tetragonal AlPt₃Si₄Y₂ (P4̄m2); r²SCAN; unit cell volume (10 atoms): 171.6 Å³
tetragonal BiLa₄S₄Sb (P4/mmm); GGA-PBEsol; unit cell volume (10 atoms): 295.3 Å³